Calculated properties

| formula | symmetry | system | theory | remark | result |
|---|---|---|---|---|---|
| SrPo | Fm-3m | - | strained cells' levels (r²SCAN, without spin-orbit coupling) | - | deformation potential Ξ of the conduction band 3.1 eV |
| Mg$_{3}$Pd$_{2}$Ga | Fd-3m | - | r²SCAN | metallic, and in good metals electrons carry most of the heat | K/G 2.15; longitudinal speed of sound 5.09 km s⁻¹; shear sound velocity 2.73 km s⁻¹; average sound velocity 3.05 km s⁻¹; Debye temperature T$_{D}$ 351 K; minimum lattice contribution to the thermal conductivity 0.88 W/(m·K) |
| Ba$_{2}$CdF$_{6}$ | P-3m1 | - | r²SCAN | - | density 5.824 g/cm^3; average nearest-neighbor distance 2.316 Å; unit-cell parameter a 6.160 Å; cell parameter along the c axis 4.347 Å; average distance from the Cd site to its 6 nearest neighbors 2.212 Å |
| Hf$_{5}$NbAu$_{2}$ | P-4m2 | - | PET-OMAD-S (machine-learned potential) | - | E$_{f}$ -0.3 eV per atom |
| Y$_{2}$TeS$_{2}$ | Immm | - | r²SCAN+rVV10 | - | energy above the hull (EAH) 15 meV per atom; E$_{coh}$ 5.63 eV per atom; density 4.11 g/cm^3; formation energy with SOC -2.162 eV per atom |
| RuB2 | Pmmn | +1% biaxial strain in the (010) plane | r²SCAN | - | DOS near E$_{F}$ (about ±0.2 eV) 0.204 states/eV per atom; orientationally averaged unscreened plasma frequency 3.608 eV; direction-averaged ρλ 19.36 10⁻¹⁶ Ω m²; strain energy per atom 3.510 meV per atom; mean in-plane normal stress in the tension-positive convention 6.072 GPa |
| P63/mmc MoSe2(0001) on Fm-3m PbSe(111) | - | - | r²SCAN+rVV10 with HSE06 band edges | - | VBM of the film relative to the substrate -1.09 eV |
| Tb$_{3}$InC | Pm-3m | - | r²SCAN | - | E$_{f}$ -0.7 eV per atom |
| LaY3O6 | C2 | O vacancy, site 4c at 0.11 0.4 0.7, in the growth that favours it most | r²SCAN with HSE06 band edges | further charges may be stable | formation energy in the +2 charge state with the Fermi level at the valence band maximum -6.31 eV; formation energy in the +1 charge state with the Fermi level at the valence band maximum -3.33 eV; formation energy in the 0 charge state with the Fermi level at the valence band maximum 0.74 eV |
| anatase TiO$_{2}$ | - | defect pair of a N atom occupying an O lattice site and a N atom occupying an O lattice site | HSE06 | N_O–N_O(+6) may not be converged; a level of N_O–N_O may be missing | complex binding energy for ($\mathrm{N_{O}}$–$\mathrm{N_{O}}$)$^{6+}$ formed from $\mathrm{N_{O}}^{2+}$ + $\mathrm{N_{O}}^{4+}$ (energy cost of separating the pair) 2.73 eV |
| CaYb(CN2)Cl2 | Cm | - | r²SCAN | - | computed band gap E$_{g}$ 1.1 eV |
| CdAu$_{2}$F$_{8}$ | P4/mcc | - | r²SCAN | - | electric field gradient V$_{zz}$ at Cd 2.17 ×10²¹ V/m²; cadmium electric field gradient (EFG) asymmetry parameter 0.00; electric field gradient V$_{zz}$ at F 22.1 ×10²¹ V/m²; fluorine electric field gradient (EFG) asymmetry parameter 0.17 |